DFT results

crystal & space group & functional & remark & result \\
\hline
tetragonal potassium lithium telluride (KLiTe) & P4/nmm & rSCAN & - & volume of the unit cell (Z = 2) 180.8 Å³ \\
monoclinic magnesium manganese fluoride (MgMnF$_{5}$) & C2/c & r2SCAN+rVV10 & - & volume of the unit cell (28 atoms) 333.8 Å³ \\
cubic BN & F$\bar{4}$3m & PBE & - & volume of the unit cell (Z = 4) 47.60 Å³; volume per atom 5.951 Å³ \\
tetragonal intermetallic PdNi$_{2}$Al & P4/mmm & PET-OMat-S (machine-learned potential) & - & volume of the unit cell (4 atoms) 49.98 Å³ \\
CuAu-ordered InGaSb$_{2}$ & - & PET-MAD-S 1.6 (machine-learned potential) & - & volume of the unit cell 127.7 Å³; number of formula units Z 1 \\
beta-ZrSi & Cmcm & r²SCAN & - & volume of the unit cell (8 atoms) 141.0 Å³ \\
hexagonal scandium zirconium tin carbide (ScZrSnC) & P6$_{3}$mc & TPSS & - & volume of the unit cell 144.5 Å³; number of formula units Z 2; volume per atom 18.06 Å³ \\
tetragonal lead niobium tin oxide (Pb$_{2}$NbSnO$_{6}$) & P4/mmm & SevenNet-0 (machine-learned potential) & - & volume of the unit cell (Z = 1) 140.5 Å³ \\
BaScThZrN4 & P2/m & r²SCAN & - & volume of the unit cell 121.6 Å³; number of atoms in the cell 8 \\
orthorhombic Mg$_{3}$ZnTeSe$_{3}$ & Imma & PET-OMAD-S (machine-learned potential) & - & volume of the unit cell 680.7 Å³; number of formula units Z 4 \\
KCu3Co4Mn2O12 & P321 & r2SCAN+U & - & volume of the unit cell 252.1 Å³; number of formula units Z 1 \\
CsNbN2 & Fd-3m & HSE06 & - & volume of the unit cell (Z = 8) 695.1 Å³ \\
cubic intermetallic VRe & Pm$\bar{3}$m & r²SCAN & - & volume of the unit cell (Z = 1) 27.57 Å³; volume per atom 13.79 Å³ \\
tetragonal intermetallic Rh$_{3}$Ni$_{3}$Ru$_{2}$Al$_{8}$ & P4/mmm & HSE06 & - & volume of the unit cell (16 atoms) 201.9 Å³ \\
Pd2AgSn6 & Immm & r²SCAN & - & volume of the unit cell 424.6 Å³; number of formula units Z 2; volume per atom 23.59 Å³ \\
cubic intermetallic NbMo & Pm$\bar{3}$m & MACE-MPA-0 (machine-learned potential) & - & volume of the unit cell 33.80 Å³; number of formula units Z 1 \\
rhombohedral In$_{2}$Al$_{3}$N$_{4}$Sb & R3m & PBEsol & - & volume of the unit cell (hexagonal axes) 459.7 Å³; number of atoms in the cell 30; volume per atom 15.32 Å³ \\
rhombohedral intermetallic VCo$_{2}$Ni & R$\bar{3}$m & r²SCAN & - & volume of the unit cell (hexagonal axes) 391.3 Å³; number of formula units Z 9; volume per atom 10.87 Å³ \\
wurtzite MnO & - & r²SCAN & - & volume of the unit cell (4 atoms) 51.40 Å³; volume per atom 12.85 Å³ \\
monoclinic indium aluminum niobium selenide (InAlNbSe$_{5}$) & C2 & r2SCAN+rVV10 & - & volume of the unit cell 1681 Å³; number of atoms in the cell 64; volume per atom 26.27 Å³ \\
Mg3ZnS4 & Pmn21 & r²SCAN & - & volume of the unit cell 350.4 Å³; number of formula units Z 2 \\
rock-salt SrTe & Fm-3m & AM05 & - & volume of the unit cell 293.3 Å³; number of atoms in the cell 8 \\
CdZnS2 & P63mc & PBEsol & - & volume of the unit cell 175.3 Å³; number of atoms in the cell 8; volume per atom 21.91 Å³ \\
rhombohedral lead ruthenium oxide (PbRuO$_{3}$) & R3m & PBE & - & volume of the unit cell (hexagonal axes) 192.3 Å³; number of formula units Z 3 \\
rhombohedral sodium molybdenum oxide (NaMoO$_{2}$) & R$\bar{3}$m & PBEsol & - & volume of the unit cell (hexagonal axes, 12 atoms) 122.7 Å³ \\
orthorhombic tin selenide (SnSe$_{2}$) & Fdd2 & r²SCAN & - & volume of the unit cell 2587 Å³; number of atoms in the cell 72; volume per atom 35.93 Å³ \\
trigonal Sb$_{2}$O$_{3}$ & P31c & PBEsol & - & volume of the unit cell 293.9 Å³; number of atoms in the cell 20 \\
rhombohedral ordered Ba$_{0.25}$Sr$_{0.75}$I$_{2}$ & R$\bar{3}$m & r2SCAN+rVV10 & - & volume of the unit cell (hexagonal axes, 36 atoms) 1686 Å³ \\
NaLiS2 & P3m1 & PBE+D3(BJ)-ATM & - & volume of the unit cell (8 atoms) 148.8 Å³; volume per atom 18.60 Å³ \\
monoclinic Al$_{8}$C$_{3}$Ge$_{3}$ & C2/m & SevenNet-0 (machine-learned potential) & doubtful: it relaxed to a cell whose proportions differ from the given one's by over 8% & volume of the unit cell (Z = 2) 447.2 Å³; volume per atom 15.97 Å³ \\
CuSc2Se4 & Fd-3m & r²SCAN & - & volume of the unit cell 1289 Å³; number of formula units Z 8 \\
PbF2 & Fm-3m & vdW-DF-cx & - & volume of the unit cell 208.0 Å³; number of atoms in the cell 12 \\